Computed values

Compound	Symmetry	Functional	Lattice mismatch strain on GaN(0001) (best symmetry-preserving match) [%]	Minimum matching area on GaN(0001) within 2% lattice mismatch [Å²]	Misfit strain for the best simple symmetry-preserving match to GaN(0001) [%]	ε_misfit on GaN(0001) (best simple lattice match) [%]
Ni4Ta4B3	P-6m2	r2SCAN meta-GGA	0.5	35	0.5	0.5